Calculated properties

r2SCAN with HSE06 band edges gives Cu vacancy in LaBiCu2O2Se2 (space group P4mm) (in the growth that favours it most) a formation energy with Fermi level at valence band top (charge 0) of 0.64 eV and a formation energy with Fermi level at valence band top (charge -1) of 0.65 eV. r2SCAN+rVV10 with HSE06 band edges predicts that Zn on Cd's site in CdZn3Te4 (space group P-43m) (in the growth that favours it most) has a formation energy with Fermi level at valence band top (charge 0) of -0.08 eV. r2SCAN with HSE06 band edges gives interstitial Sr in beta-SrAl₂O₄ (space group P6₃, No. 173) (growth conditions most conducive to defect formation) (remark: further charges may be stable) a formation energy with Fermi level at valence band top (charge +2) of -6.84 eV. r2SCAN+rVV10 with HSE06 band edges gives H at an interstitial site in rhombohedral Ge₄TeSe₃ (space group R3m, No. 160) (growth conditions most conducive to defect formation) (remark: further charges may be stable) a formation energy with Fermi level at valence band top (charge +1) of 1.48 eV and a formation energy with Fermi level at valence band top (charge -1) of 1.66 eV. r2SCAN with HSE06 band edges predicts that N on O's site in MgCd7O8 (space group P3m1) (site 1b at 1/3 2/3 0.89, in the growth that favours it most) has a formation energy with Fermi level at valence band top (charge 0) of 3.19 eV and a formation energy with Fermi level at valence band top (charge -1) of 4.71 eV. r2SCAN with HSE06 band edges predicts that C on O's site in Gd2S3-type Y2O3 (space group Pnma) (site 4c at 0.13 0.25 0.78, in the growth that favours it most) (remark: further charges may be stable) has a formation energy with Fermi level at valence band top (charge -2) of 9.65 eV. r2SCAN with HSE06 band edges gives Al replacing Ti in cubic barium titanium tin oxide (Ba₂TiSnO₆) (space group Fm-3m, No. 225) (growth conditions most conducive to defect formation) a formation energy with Fermi level at valence band top (charge -1) of 2.44 eV. r2SCAN+rVV10 with HSE06 band edges gives F replacing S in stibnite (Sb₂S₃) (4c site at fractional coordinates (0.38, 0.25, 0.56), growth optimized for forming this defect) (remark: further charges may be stable) a formation energy with Fermi level at valence band top (charge +1) of -0.56 eV, a formation energy with Fermi level at valence band top (charge 0) of 0.84 eV and a formation energy with Fermi level at valence band top (charge -1) of 2.10 eV. r2SCAN with HSE06 band edges gives the Sn vacancy in tetragonal SnGeO₄ (space group I4₁md, No. 109) (growth conditions most conducive to defect formation) a formation energy with Fermi level at valence band top (charge -3) of 14.02 eV and a formation energy with Fermi level at valence band top (charge -4) of 16.53 eV. r2SCAN with HSE06 band edges predicts that interstitial O in tetragonal La₂O₂Te (space group I4/mmm, No. 139) (growth conditions most conducive to defect formation) (remark: further charges may be stable) has a formation energy with Fermi level at valence band top (charge 0) of 1.01 eV and a formation energy with Fermi level at valence band top (charge -2) of 3.49 eV. r2SCAN with HSE06 band edges predicts that interstitial F in orthorhombic magnesium gallium fluoride (MgGaF₅) (space group C222₁, No. 20) (growth conditions most conducive to defect formation) has a formation energy with Fermi level at valence band top (charge +1) of 1.06 eV, a formation energy with Fermi level at valence band top (charge 0) of 2.81 eV and a formation energy with Fermi level at valence band top (charge -1) of 6.00 eV. r2SCAN+rVV10 with HSE06 band edges gives interstitial Ag in cubic silver niobium sulfide (Ag₃NbS₄) (space group P-43m, No. 215) (growth conditions most conducive to defect formation) a formation energy with Fermi level at valence band top (charge +1) of -0.30 eV, a formation energy with Fermi level at valence band top (charge 0) of 1.43 eV and a formation energy with Fermi level at valence band top (charge -1) of 4.36 eV. r2SCAN with HSE06 band edges predicts that F replacing O in 2H-AgCoO₂ (space group P6₃/mmc, No. 194) (growth conditions most conducive to defect formation) (remark: further charges may be stable) has a formation energy with Fermi level at valence band top (charge +1) of -0.37 eV. r2SCAN with HSE06 band edges predicts that In on the S site in tetragonal In₂S₃ (Wyckoff position 16h (0, 0.01, 0.08), at the chemical potential limit most favourable to the defect) (remark: further charges may be stable) has a formation energy with Fermi level at valence band top (charge +3) of -3.60 eV, a formation energy with Fermi level at valence band top (charge +2) of -1.89 eV, a formation energy with Fermi level at valence band top (charge +1) of -0.09 eV and a formation energy with Fermi level at valence band top (charge 0) of 1.76 eV. r2SCAN with HSE06 band edges gives Se replacing S in monoclinic potassium tantalum sulfide (KTaS₅) (space group P2₁/c, No. 14) (Wyckoff 4e, fractional coordinates (0.45, 0.08, 0.05), defect formation energy minimized over allowed chemical potentials) (remark: further charges may be stable) a formation energy with Fermi level at valence band top (charge +1) of 0.01 eV and a formation energy with Fermi level at valence band top (charge 0) of 0.13 eV. r2SCAN with HSE06 band edges predicts that H at an interstitial site in monoclinic rubidium tungsten oxide (Rb₂WO₄) (space group C2/m, No. 12) (growth conditions most conducive to defect formation) has a formation energy with Fermi level at valence band top (charge +1) of -2.13 eV, a formation energy with Fermi level at valence band top (charge 0) of 2.53 eV and a formation energy with Fermi level at valence band top (charge -1) of 6.26 eV. r2SCAN+rVV10 with HSE06 band edges predicts that Pd at an interstitial site in 2H-MoS₂ (growth conditions most conducive to defect formation) (remark: further charges may be stable) has a formation energy with Fermi level at valence band top (charge +2) of 1.74 eV, a formation energy with Fermi level at valence band top (charge +1) of 1.36 eV and a formation energy with Fermi level at valence band top (charge 0) of 1.20 eV. r2SCAN with HSE06 band edges gives Se replacing As in tetragonal zinc arsenide (ZnAs₂) (space group P4₃2₁2, No. 96) (8b lattice site, (x, y, z) = (0.0, 0.98, 0.87), growth limit where this defect forms most easily) a formation energy with Fermi level at valence band top (charge +1) of 0.45 eV and a formation energy with Fermi level at valence band top (charge 0) of 1.64 eV. r2SCAN with HSE06 band edges gives Sr replacing Rb in orthorhombic rubidium magnesium hydride (Rb₄Mg₃H₁₀) (space group Cmce, No. 64) (at (0, 0.04, 0.36), Wyckoff 8f, μ_i from equilibrium with the crystal's decomposition phases) (remark: further charges may be stable) a formation energy with Fermi level at valence band top (charge +1) of -2.48 eV. r2SCAN with HSE06 band edges predicts that F replacing S in orthorhombic Hf₂N₂S (space group Immm, No. 71) (growth conditions most conducive to defect formation) has a formation energy with Fermi level at valence band top (charge +1) of -0.61 eV, a formation energy with Fermi level at valence band top (charge 0) of 1.83 eV and a formation energy with Fermi level at valence band top (charge -1) of 4.66 eV.